First-principles data

With PET-OMat-S (machine-learned potential), we obtain for CoCr3 (Pm-3n) a unit-cell volume (8 atoms) of 89.92 Å³ and a volume per atom of 11.24 Å³. With rev-vdW-DF2, we obtain for SnSi6C3 (R3m) a unit-cell volume (hexagonal axes) of 443.2 Å³, a number of formula units Z of 3 and a volume per atom of 14.77 Å³. With DFT (r2SCAN), we obtain for PbTl2Na (I4/mmm) a unit-cell volume of 227.4 Å³ and a number of formula units Z of 2. Calculations on Ni4YGe (Cmmm) with AM05 yield a unit-cell volume (12 atoms) of 162.3 Å³.